CuAu-ordered InGaP2 [P-4m2] was studied in RPBE, where its cell volume V equals 97.40 Å³ and its number of formula units Z equals 1.

anti-NiAs-type niobium(III) nitride was studied in RPBE, where its unit cell volume (Z = 2) equals 44.30 Å³.

trigonal RuMo2Si6 [P-3m1, no. 164] was studied in MACE-MPA-0 (machine-learned potential), where its unit cell volume equals 133.9 Å³ and its number of atoms in the cell equals 9.

Within PET-MAD-S 1.6+D3(BJ) (machine-learned potential), triclinic ZrICl [P-1, no. 2] is found to have a cell volume V of 327.3 Å³ and a number of formula units Z of 4.